Computed values

Formula & Symmetry & Method & Magnetic anisotropy constant K (r²SCAN, self-consistent) [MJ/m³] & E_MCA per magnetic atom (self-consistent r2SCAN+SOC) [meV] \\
\hline
cobalt(II) telluride (CoTe) & P4/nmm, tetragonal & r2SCAN with spin-orbit coupling, self-consistent & 0.56 & 0.155 \\